First-principles data

Crystal, Space group, Case, Method, Calculated band-gap energy (incl. SOC) [eV]
Y6RhBi2, No. 189, -, r²SCAN+rVV10, 0.00
Ba4Pt2Ag5, No. 10, -, DFT (r2SCAN), 0.00
Y3RhPt2AlSn2, Amm2, -, DFT (r2SCAN), 0.00
NaPt3O4, No. 223, -, hybrid DFT (HSE06), 0.00
PtBiSb, No. 198, -, hybrid DFT (HSE06), 0.00
La2Ir2Ga, No. 15, -, DFT (r2SCAN), 0.00
Zr(S1−xOx)2 (x = 0.2565), No. 164, random alloy, hybrid DFT (HSE06), 2.20
Ta2Fe, No. 164, -, DFT (r2SCAN), 0.00